Simulation summary

DFT (r2SCAN) run on tetragonal HfCrN [P4/nmm] finished: density of states within about 0.2 eV of the Fermi level = 0.491 states/eV per atom
DFT (r2SCAN) run on orthorhombic V3Cr2Ga3 [Imm2] finished: electrons per atom (filled shells, Ga 4p) = 2.5, band centre from the Fermi level (filled shells, Ga 4p) = -3.31 eV
DFT (r2SCAN) run on tetragonal Zr4NiSn [I422] (remark: doubtful) finished: phonon-limited resistivity at 300 K = 156 μΩ cm
r²SCAN+rVV10 run on CsTb2Ag3Te5 [Cmcm] finished: electron mass (along a) = 0.24 m_e, electron mass (along c) = 1.5 m_e, electron mass (along b) = 1.9 m_e
BLYP run on tetragonal Rh4CuAl5 [P4/mmm], +2.4% biaxial strain in the (001) plane (remark: doubtful) finished: density of states within about 0.2 eV of the Fermi level = 0.412 states/eV per atom
r²SCAN+rVV10 with HSE06 band edges run on Bi2GeSe4 [R-3m], Bi vacancy (remark: further charges may be stable) finished: zero phonon line (electron capture at charge +3) = 0.61 eV, relaxation energy (electron capture at charge +3) = 0.69 eV, mean phonon energy (electron capture at charge +3) = 13 meV, lower bound on the Huang Rhys factor (electron capture at charge +3) = 53.2, classical barrier to nonradiative capture (electron capture at charge +3) = 0.00 eV
DFT (r2SCAN) run on monoclinic In3GaN4 [Cm] finished: Frohlich binding (hole) = 52 meV, Frohlich binding (electron) = 11 meV
OFR2 run on rhombohedral InAl3NSb3 [R3m] finished: density of states within about 0.2 eV of the Fermi level = 0.114 states/eV per atom
DFT (r2SCAN) run on monoclinic Na4OsN3 [Cc] finished: mean Bader basin volume (Na) = 9.5 Å³, mean Bader basin volume (Os) = 25.9 Å³, mean Bader basin volume (N) = 21.5 Å³
hybrid DFT (HSE06) run on orthorhombic Mg5SSe4 [Immm] finished: lattice constant a = 3.824 Å, lattice constant b = 5.416 Å, lattice constant c = 19.14 Å
r²SCAN+rVV10 run on monoclinic Sn3Ge5Se8 [Cm], Cm order with 75% unlike pairs finished: volume = 25 Å³/atom
DFT (r2SCAN) run on trigonal NaLaCu2P2 [P-3m1] finished: field gradient Vzz (P) = -1.48 ×10²¹ V/m², field gradient's asymmetry (P) = 0.00